First-principles data

Compound & Space group & Case & Theory & Remark & Result \\
\hline
BaSr2Bi2 & P-3m1 & - & r2SCAN and r2SCAN+rVV10 & - & static permittivity 14 \\
La4Sb2N & I4/mmm & - & r2SCAN+rVV10 & - & mean Bader basin volume (La) 24.8 Å³; mean Bader basin volume (Sb) 45.5 Å³; mean Bader basin volume (N) 14.8 Å³ \\
orthorhombic BaMnO₂Se & Cmcm, #63 & - & r2SCAN shifted to the HSE06 gap & - & refractive index at long wavelengths 2.32; electronic permittivity 5.36; refractive index at 589 nm 2.55; birefringence at long wavelengths 0.151; birefringence at 589 nm 0.283; onset of direct absorption at 1 per μm 1.39 eV \\
ecandrewsite (ZnTiO₃) & - & (101̄1)-oriented surface, film 16.7 angstroms in thickness & r²SCAN & - & surface energy 1.3 J/m² \\
Cu4SnTe4 & R3m & - & r2SCAN+rVV10 & - & density 6.44 g/cm³; energy above competing phases 57 meV/atom; cohesive energy 3.41 eV/atom; states at Fermi level 0.13 per eV per atom \\
orthorhombic Y₆Rh₂Ag & Immm, #71 & - & r²SCAN & - & states at the Fermi level per eV per atom of its element (Y 4d) 1.07; states at the Fermi level per eV per atom of its element (Rh 4d) 0.30; states at the Fermi level per eV per atom of its element (Ag 4d) 0.086 \\
monoclinic K₂Np₃VO₁₂ & C2/m, #12 & - & r²SCAN & - & mean electron mass 2.70 electron masses \\
orthorhombic Ca₂ZnO₃ & Cmc2₁, #36 & holes in the valence band & HSE06 + spin-orbit coupling & - & Seebeck coefficient at 300 K (doping 1e+18 per cm³) 776 μV/K; Seebeck coefficient at 300 K (doping 1e+19 per cm³) 578 μV/K; Seebeck coefficient at 300 K (doping 1e+20 per cm³) 379 μV/K; Seebeck coefficient at 300 K (doping 1e+21 per cm³) 177 μV/K \\
tetragonal La₅Mg₄Al & P4/mmm, #123 & - & r²SCAN & - & nearest neighbours (La–Al) 3.30 Å; nearest neighbours (La–Mg) 3.43 Å \\
orthorhombic CuV₈O₂₀ & Amm2, #38 & (010)-oriented surface & r²SCAN & - & surface ionization energy 5.8 eV \\
tetragonal HfTi₂PdN & P4/mmm, #123 & - & r²SCAN & - & colour CIELAB (L*) 76; colour CIELAB (a*) -2; colour CIELAB (b*) -2; colour CIELAB (C*) 3 \\
trigonal NaLiTa₂S₄ & P3̄m1, #164 & - & r²SCAN & - & energy above hull 1 meV/atom; cohesive energy 5.21 eV/atom; density 6.48 g/cm³; formation energy with spin-orbit coupling -1.402 eV/atom \\
tetragonal Li₂MgGeTe₄ & I4̄, #82 & ε_biax = +1% in the (001) plane & GGA-PBEsol & - & static permittivity 9 \\
ZrTaN3 & Pnma & - & r²SCAN & - & electron density of states mass 1.5 m_e; effective density of conduction states at 300 K 4.4e+19 per cm³; distance to the next conduction band 0.48 eV; hole mass 0.53 m_e; hole density of states mass 0.62 m_e; effective density of valence states at 300 K 1.2e+19 per cm³ \\
a-Ge–Si–Te (28 at.% Ge, 36 at.% Si and 36 at.% Te) & - & - & r²SCAN & a learned potential made the glass & static dielectric constant 16.593 \\
trigonal ordered Sn₀.₃₁₂₅Ge₀.₄₃₇₅Si₀.₂₅ & P3m1, #156 & Pb_Sn center (next to 3 Si and 1 Sn), site fraction 1/15 & r2SCAN+rVV10 & - & substitution energy 0.6 eV \\
Ba4CaTiNb2O12 & R3m & - & r²SCAN & - & calculated band gap 3.2 eV \\
orthorhombic C₁₂H₈Br₂FeN₄ & Pnnm, #58 & - & r2SCAN+rVV10 & - & energy of formation 0.0 eV per atom \\
BaAlCl5 & C2/c & - & r2SCAN+rVV10 & - & volume 35 Å³ per atom \\
monoclinic CaCe₂Br₆ & C2/m, #12 & - & r2SCAN+rVV10 & - & electron mass within layers 19 m_e; electron density of states mass 18 m_e; effective density of conduction states at 300 K 1.9e+21 per cm³; distance to the next conduction band of its spin 0.00 eV; distance to the conduction bottom of the other spin 0.08 eV; hole mass 4.3 m_e \\
monoclinic Ca₂MoO₅ & C2, #5 & (001)-oriented surface & r²SCAN & - & surface ionization energy 5.5 eV \\
hexagonal Th₇Os₃ & P6₃mc, #186 & - & r²SCAN & - & permittivity at 633 nm (ε1) -9.2; permittivity at 633 nm (ε2) 26 \\
amorphous Sc46Al33La21 oxide & - & - & r2SCAN+rVV10 & a learned potential made the glass; this method failed its lab check; its conductivities tend to be low & Allen-Feldman thermal conductivity (100 K) 0.447 W/(m K); Allen-Feldman thermal conductivity (150 K) 0.667 W/(m K); Allen-Feldman thermal conductivity (200 K) 0.828 W/(m K); Allen-Feldman thermal conductivity (250 K) 0.940 W/(m K); Allen-Feldman thermal conductivity (400 K) 1.12 W/(m K); Allen-Feldman thermal conductivity (500 K) 1.17 W/(m K) \\
monoclinic CaBeSiO₄ & Cm, #8 & - & r2SCAN + spin-orbit coupling & - & valence spin splitting 0.00 meV; conduction spin splitting 0.00 meV \\
rhombohedral Ba₅Sr₂In₅ & R3̄m, #166 & - & r²SCAN & - & interband ε2 (3 eV) 6.5; interband ε2 (5 eV) 3.2 \\
monoclinic C₁₂H₁₅Cl₂O₄P & P2₁, #4 & - & r2SCAN+rVV10 & - & nearest neighbours (H–O) 0.99 Å; nearest neighbours (C–H) 1.08 Å; nearest neighbours (C–C) 1.39 Å; nearest neighbours (C–O) 1.42 Å; nearest neighbours (P–O) 1.48 Å; nearest neighbours (C–Cl) 1.73 Å \\
Ca6Ge2NF & Fm-3m & - & HSE06 + spin-orbit coupling & - & undoped Seebeck coefficient (600 K) 4 μV/K; undoped Seebeck coefficient (900 K) 21 μV/K \\
Na2CrVSe4 & P2/m & - & r²SCAN & - & mean spins with what they induce (Cr) 3 μB; mean spins with what they induce (V) 2 μB \\
cubic U₃Bi₄ & I4̄3d, #220 & - & r2SCAN+rVV10 & - & electrons per atom (filled shells, U 6d) 2.5; electrons per atom (filled shells, U 5f) 3.0; band centre from the Fermi level (filled shells, U 5f) -0.64 eV; electrons per atom (filled shells, Bi 6s) 1.6; band centre from the Fermi level (filled shells, Bi 6s) -10.68 eV; electrons per atom (filled shells, Bi 6p) 3.3 \\
triclinic AuSnF₆ & P1̄, #2 & (212)-oriented surface, top layer F, then 2 F & r2SCAN+rVV10 & - & filled surface states above valence top 0.68 eV; tensile surface stress averaged over directions 0.5 N/m \\
triclinic Si₂Se₃ & P1̄, #2 & - & r2SCAN+rVV10 & - & energy of formation -0.4 eV per atom \\
tetragonal MgSnN₂ & I4̄2d, #122 & uniaxial strain ∥ [100]: +2% & PET-MAD-S 1.6 (machine-learned potential) & - & energy relative to the unstrained cell 1.837 meV/atom; uniaxial stress, positive in tension 2.138 GPa \\